DFT results

crystal & space group & method & result \\
\hline
Cu2CdGeSe2S2 & C2 & r²SCAN & electron Fröhlich coupling constant 0.162; binding energy of the electron polaron 4.3 meV; electron-polaron mass m$_{pol}$ 0.090 mₑ; hole Fröhlich coupling constant 0.428; hole polaron binding energy 11 meV; averaged LO-phonon energy E$_{LO}$ 27 meV \\
Ba$_2$AlSbO$_6$ & Fm$\bar{3}$m, no. 225 & r²SCAN & electron Fröhlich coupling constant 1.34; binding energy of the electron polaron 99 meV; electron-polaron mass m$_{pol}$ 0.36 mₑ; hole Fröhlich coupling constant 3.23; hole polaron binding energy 244 meV; hole polaron effective mass 3.6 mₑ \\
MgCdS2 & Pna21 & r²SCAN & electron Fröhlich coupling constant 0.827; binding energy of the electron polaron 34 meV; electron-polaron mass m$_{pol}$ 0.29 mₑ; hole Fröhlich coupling constant 1.96; hole polaron binding energy 83 meV; hole polaron effective mass 2.5 mₑ \\
BaCaAg2As2 & P-3m1 & r²SCAN+rVV10 and r²SCAN & electron Fröhlich coupling constant 0.326; binding energy of the electron polaron 4.8 meV; electron-polaron mass m$_{pol}$ 0.043 mₑ; hole Fröhlich coupling constant 0.544; hole polaron binding energy 8.1 meV; hole polaron effective mass 0.17 mₑ \\
SrAg$_2$SiS$_4$ & I222, no. 23 & r²SCAN & electron Fröhlich coupling constant 1.25; binding energy of the electron polaron 31 meV; electron-polaron mass m$_{pol}$ 0.36 mₑ; hole Fröhlich coupling constant 1.52; hole polaron binding energy 38 meV; hole polaron effective mass 0.57 mₑ \\
RuAsP & Pmn2$_1$, no. 31 & r²SCAN & electron Fröhlich coupling constant 0.329; binding energy of the electron polaron 13 meV; electron-polaron mass m$_{pol}$ 0.77 mₑ; hole Fröhlich coupling constant 0.367; hole polaron binding energy 15 meV; hole polaron effective mass 0.94 mₑ \\
4H-zinc monoselenide & - & r²SCAN & electron Fröhlich coupling constant 0.380; binding energy of the electron polaron 12 meV; electron-polaron mass m$_{pol}$ 0.14 mₑ; hole Fröhlich coupling constant 0.879; hole polaron binding energy 27 meV; hole polaron effective mass 1.0 mₑ \\
Ba2In2O5 & C2/m & r²SCAN & electron Fröhlich coupling constant 1.74; binding energy of the electron polaron 89 meV; electron-polaron mass m$_{pol}$ 0.46 mₑ; averaged LO-phonon energy E$_{LO}$ 50 meV \\
Bi$_2$Si$_3$O$_9$ & P6$_3$/m, no. 176 & r²SCAN & electron Fröhlich coupling constant 3.08; binding energy of the electron polaron 192 meV; electron-polaron mass m$_{pol}$ 1.9 mₑ; hole Fröhlich coupling constant 4.40; hole polaron binding energy 282 meV; hole polaron effective mass 6.1 mₑ \\
Ba2YBiO6 & R-3 & r²SCAN & electron Fröhlich coupling constant 2.29; binding energy of the electron polaron 123 meV; electron-polaron mass m$_{pol}$ 0.85 mₑ; hole Fröhlich coupling constant 5.86; averaged LO-phonon energy E$_{LO}$ 52 meV \\
ZnAl$_2$SeS$_3$ & P1, no. 1 & r²SCAN & electron Fröhlich coupling constant 0.812; binding energy of the electron polaron 37 meV; electron-polaron mass m$_{pol}$ 0.43 mₑ; hole Fröhlich coupling constant 1.65; hole polaron binding energy 75 meV; hole polaron effective mass 1.9 mₑ \\
SrCaGe & Pnma, no. 62 & r²SCAN & electron Fröhlich coupling constant 0.611; binding energy of the electron polaron 12 meV; electron-polaron mass m$_{pol}$ 0.31 mₑ; hole Fröhlich coupling constant 0.848; hole polaron binding energy 17 meV; averaged LO-phonon energy E$_{LO}$ 20 meV \\
Sr2P6O17 & P21 & r²SCAN & electron Fröhlich coupling constant 2.94; binding energy of the electron polaron 172 meV; electron-polaron mass m$_{pol}$ 0.96 mₑ; averaged LO-phonon energy E$_{LO}$ 56 meV \\
Y$_3$ScO$_6$ & Cmc2$_1$, no. 36 & r²SCAN & electron Fröhlich coupling constant 5.64; hole Fröhlich coupling constant 5.18; hole polaron binding energy 393 meV; averaged LO-phonon energy E$_{LO}$ 70 meV \\
chalcopyrite MgSiN2 & I-42d & r²SCAN & electron Fröhlich coupling constant 0.931; binding energy of the electron polaron 97 meV; electron-polaron mass m$_{pol}$ 0.50 mₑ; hole Fröhlich coupling constant 1.85; hole polaron binding energy 195 meV; hole polaron effective mass 2.3 mₑ \\
hafnium disulfate & Pnma, no. 62 & r²SCAN & electron Fröhlich coupling constant 4.65; binding energy of the electron polaron 334 meV; averaged LO-phonon energy E$_{LO}$ 67 meV \\
AlPSe$_3$S & P1, no. 1 & r²SCAN+rVV10 and r²SCAN & electron Fröhlich coupling constant 0.785; binding energy of the electron polaron 29 meV; electron-polaron mass m$_{pol}$ 0.74 mₑ; hole Fröhlich coupling constant 0.891; hole polaron binding energy 33 meV; hole polaron effective mass 0.94 mₑ \\
calcium tellurate & Pbcn, no. 60 & r²SCAN & electron Fröhlich coupling constant 2.24; binding energy of the electron polaron 143 meV; electron-polaron mass m$_{pol}$ 0.88 mₑ; hole Fröhlich coupling constant 7.75; averaged LO-phonon energy E$_{LO}$ 62 meV \\
Mg$_2$ZrO$_4$ & C2/m, no. 12 & r²SCAN & electron Fröhlich coupling constant 3.10; binding energy of the electron polaron 242 meV; electron-polaron mass m$_{pol}$ 1.9 mₑ; hole Fröhlich coupling constant 3.80; hole polaron binding energy 295 meV; averaged LO-phonon energy E$_{LO}$ 74 meV \\
caesium tetrafluoroberyllate & Pnma, no. 62 & r²SCAN & electron Fröhlich coupling constant 4.81; binding energy of the electron polaron 149 meV; electron-polaron mass m$_{pol}$ 1.6 mₑ; averaged LO-phonon energy E$_{LO}$ 29 meV \\